DFT results

Formula & Symmetry & Case & Method & Surface energy [J/m2] \\
\hline
ScAuSi & P$\bar{6}$m2, no. 187 & (20$\bar{2}$3) slab & r²SCAN & 1.5 \\
YTi2Ir2 & I4/mmm & (105) surface & r²SCAN & 1.9 \\
YBe$_{4}$Al & F$\bar{4}$3m, no. 216 & (100) slab & r²SCAN & 0.8 \\
MoMnFe & P4$_{1}$22, no. 91 & (211) slab & r²SCAN & 2.4 \\